Simulation summary

compound  space group  system  functional  result
In$_{2}$SrAs$_{2}$  P6$_{3}$/mmc, No. 194  at 600 K  r²SCAN+rVV10  κ$_{L}$ along a in a single 100 nm grain 2.1 W/(m·K); lattice contribution to the thermal conductivity along b within one grain of size 100 nm 2.1 W/(m·K); intragranular κ$_{lat}$ along the c axis (grain size 100 nm) 1.5 W/(m·K)
TbKCs$_{2}$F$_{6}$  I4/m, No. 87  -  r2SCAN  ΔE(VB1–VB2) 0.00 eV
rhombohedral Al$_{4}$C$_{3}$(0001) deposited on hexagonal ZnO(0001)A  -  -  r²SCAN+rVV10  work per unit area to separate the interface into two free surfaces 2.28 J/m²; smallest cross-interface atomic separation 1.96 Å; dipole-induced potential shift at the interface -0.05 eV
TcTl$_{2}$Cl$_{6}$  P-3m1, No. 164  -  r²SCAN+rVV10  electron density-of-states effective mass 4.9 m₀; N$_{c}$ at 300 K 2.7e+20 cm⁻³; energy offset of the next same-spin conduction band 0.02 eV; hole effective mass 2.9 m₀; m*$_{DOS}$,h 5.5 m₀; effective density of states for holes at T = 300 K 3.3e+20 cm⁻³
eta-Sn$_{4}$Au  Ccce, No. 68  -1.6% biaxial strain in the (010) plane  HSE06  theoretical energy band gap 0.00 eV
Na2Pd3In  R-3m  -  r2SCAN  V$_{zz}$(Na) -0.04 ×10²¹ V/m²; V$_{zz}$(Pd) -8.34 ×10²¹ V/m²; η$_{Q}$(Pd) 0.52; Pd NQCC (absolute value) 133 MHz; highest NQR transition frequency for Pd 38.1 MHz; V$_{zz}$(In) -20.7 ×10²¹ V/m²
monoclinic europium(II) iodide  -  -  HSE06  theoretical energy band gap 3.47 eV
CuMoO4  P-1  at 300 K  r2SCAN  κ$_{ph}$ ∥ a 3.8 W/(m·K); b-axis lattice thermal conductivity 6.5 W/(m·K); LTC along the c-axis 5.4 W/(m·K)